DFT results

- Y2MoMnSi2C (Cm, no. 8): DFT-r2SCAN cell volume (Z = 2) 237.3 Å³, volume per atom 16.95 Å³